When MgNiPt2O6 in No. 65 is calculated with r2SCAN+U, the first moment of the normalized magnesium partial phonon density of states is 261 1/cm, the first moment of the normalized nickel partial phonon density of states is 295 1/cm, the first moment of the normalized platinum partial phonon density of states is 206 1/cm and the first moment of the normalized oxygen partial phonon density of states is 534 1/cm.
When Ni2(SeO3)(SeO4) in Cm is calculated with r2SCAN+U+rVV10 shifted to the HSE06 gap, the static refractive index n(0) is 1.76, the electronic dielectric constant is 3.08, the n(589 nm) is 1.79, the birefringence in the long-wavelength limit is 0.094, the birefringence Δn at 589 nm is 0.102 and the constringence is 34.
We ran optPBE-vdW on TiNb2Al9 in No. 69 and found that its DOS within ~0.4 eV of E_F is 0.291 states/eV per atom.
When OsPS in No. 14 (T = 600 K) is calculated with DFT (r2SCAN), the a-axis lattice thermal conductivity is 18 W/mK, the b-axis lattice thermal conductivity is 17 W/mK and the lattice thermal conductivity along [001] is 20 W/mK.